Simulation summary

1. CsBiGeS4 (P21/c): revPBE+D3 conventional cell volume (Z = 4) 782.3 Å³, volume per atom 27.94 Å³
2. ZrTi2Os3 (P4/mmm, tetragonal): DFT-r2SCAN unit-cell volume (Z = 1) 93.60 Å³
3. Ti2MoRh (Fm-3m, cubic): OFR2 unit-cell volume 237.1 Å³, number of atoms in the cell 16
4. HfV2Rh9 (P-3m1, trigonal): optPBE-vdW conventional cell volume 172.6 Å³, number of formula units Z 1
5. Zr2RuGe2 (P4/mbm): r2SCAN+SOC conventional cell volume (Z = 2) 174.7 Å³
6. Sc2PdAl (P4/mmm, tetragonal): DFT-r2SCAN unit cell volume 74.36 Å³, number of formula units Z 1, volume per atom 18.59 Å³
7. PbCdSTe (R3m, rhombohedral): BEEF-vdW unit cell volume (hexagonal axes, Z = 3) 431.4 Å³, volume per atom 35.95 Å³
8. rock-salt NdSe (Fm-3m): PET-OMat-S (machine-learned potential) unit cell volume 213.9 Å³, number of atoms in the cell 8, volume per atom 26.74 Å³
9. Ti3Au4 (I4/mmm, tetragonal): DFT-r2SCAN (remark: doubtful) volume of the unit cell 235.9 Å³, number of atoms in the cell 14, volume per atom 16.85 Å³
10. TaMoRu4Rh2 (P4/mmm, tetragonal): DFT (LDA) unit cell volume (Z = 1) 110.6 Å³
11. La2Ir3PtSn4 (P-4m2, tetragonal): DFT-r2SCAN volume of the unit cell (10 atoms) 221.4 Å³
12. CsMn4AsS3 (Amm2, orthorhombic): DFT-r2SCAN volume of the unit cell (18 atoms) 505.8 Å³
13. HfZrPd2Cu2In2 (P-4m2): DFT-r2SCAN volume of the unit cell 135.8 Å³, number of formula units Z 1, volume per atom 16.97 Å³
14. Sn2Ge2SeTe3 (Cm): PET-OMAD-S (machine-learned potential) volume of the unit cell 440.4 Å³, number of formula units Z 2
15. Rb2K2CdP2 (R-3m, rhombohedral): MACE-MPA-0 (machine-learned potential) unit cell volume (hexagonal axes, Z = 3) 814.8 Å³, volume per atom 38.80 Å³
16. InGaMgO4 (R3m, rhombohedral): CHGNet 0.3.0 (machine-learned potential) unit-cell volume (hexagonal axes, 21 atoms) 254.9 Å³, volume per atom 12.14 Å³
17. ScCrPoO6 (P-31c, trigonal): DFT-r2SCAN volume of the conventional unit cell (Z = 2) 211.7 Å³
18. SnSi7 (R3, rhombohedral): GFN1-xTB (tight binding) volume of the unit cell (hexagonal axes) 493.1 Å³, number of formula units Z 3, volume per atom 20.55 Å³
19. GeSi5C6 (Pmm2): DFT-PBEsol unit cell volume (Z = 1) 127.0 Å³, volume per atom 10.58 Å³
20. CuMoSe2 (Cm, monoclinic): DFT-r2SCAN cell volume V (Z = 4) 298.1 Å³, volume per atom 18.63 Å³
21. CsYCdSe3 (Cmcm, orthorhombic): r2SCAN+rVV10 conventional cell volume (Z = 4) 745.2 Å³, volume per atom 31.05 Å³
22. NaSbSeTe (R3m, rhombohedral): DFT-HSE06 conventional cell volume (hexagonal axes, Z = 3) 342.1 Å³, volume per atom 28.51 Å³
23. BaMgAu2Al2 (P-3m1, trigonal): MACE-MPA-0 (machine-learned potential) volume of the conventional unit cell 140.0 Å³, number of atoms in the cell 6
24. ordered Hf0.25Ti0.75Ge (Pmmm, orthorhombic): DFT-r2SCAN conventional cell volume 133.7 Å³, number of atoms in the cell 8, volume per atom 16.71 Å³
25. LaAuIn6 (P4/mmm, tetragonal): DFT-r2SCAN conventional cell volume 209.7 Å³, number of atoms in the cell 8
26. NaAuCl2 (C2/m, monoclinic): r2SCAN+rVV10 conventional cell volume 198.4 Å³, number of atoms in the cell 8
27. HgInSBr (P3m1, trigonal): r2SCAN+rVV10 cell volume V 112.4 Å³, number of formula units Z 1
28. Ba2BiCu4O8 (Cmmm, orthorhombic): DFT-r2SCAN unit cell volume (30 atoms) 414.0 Å³
29. ordered Si0.5Ge0.5 (I-4m2, tetragonal): DFT-PBE conventional cell volume 69.16 Å³, number of atoms in the cell 4
30. TaTi3Si4C8 (R3m, rhombohedral): DFT-HSE06 volume of the unit cell (hexagonal axes, 48 atoms) 565.3 Å³, volume per atom 11.78 Å³
31. Y2Rh3Al9 (Cmcm, orthorhombic): BEEF-vdW cell volume V 944.2 Å³, number of formula units Z 4
32. LuNiP (F-43m, cubic): PET-OMat-S+D3(BJ) (machine-learned potential) cell volume V 192.6 Å³, number of formula units Z 4